Calculated properties

TiNBr on GaTe was studied in r2SCAN+rVV10 with HSE06 band edges (remark: unreliable, as it has next to no gap; this method failed a lab check: barrier for holes), where its hole barrier from the lower sheet into the upper equals 1.106 eV.

Within r2SCAN+rVV10 with HSE06 band edges, monolayer PtSSe stacked on monolayer ZrSSe (remark: this method failed a lab check: barrier for holes) is found to have a hole barrier from the lower sheet into the upper of -0.256 eV.

monolayer WTe₂ stacked on monolayer WSeTe was studied in r2SCAN+rVV10 with HSE06 band edges (remark: this method failed a lab check: barrier for holes), where its hole barrier from the lower sheet into the upper equals 0.0334 eV.

Within r2SCAN+rVV10 with HSE06 band edges, monolayer PbI₂ stacked on monolayer In2Se3-down (remark: this method failed a lab check: barrier for holes) is found to have a hole barrier from the lower sheet into the upper of 1.312 eV.

monolayer PtTe₂ stacked on monolayer HfNI was studied in r2SCAN+rVV10 with HSE06 band edges (remark: this method failed a lab check: barrier for holes), where its hole barrier from the lower sheet into the upper equals -0.729 eV.

monolayer CdBr₂ stacked on monolayer antimonene was studied in r2SCAN+rVV10 with HSE06 band edges (remark: this method failed a lab check: barrier for holes), where its hole barrier from the lower sheet into the upper equals 3.01 eV.

Within r2SCAN+rVV10 with HSE06 band edges, WSSe on HfS2 (remark: this method failed a lab check: barrier for holes) is found to have a hole barrier from the lower sheet into the upper of -1.624 eV.

Within r2SCAN+rVV10 with HSE06 band edges, monolayer SnO stacked on monolayer HfSSe (remark: this method failed a lab check: barrier for holes) is found to have a hole barrier from the lower sheet into the upper of 0.0269 eV.

Within r2SCAN+rVV10 with HSE06 band edges, WSTe on GaSe (remark: this method failed a lab check: barrier for holes) is found to have a hole barrier from the lower sheet into the upper of -1.667 eV.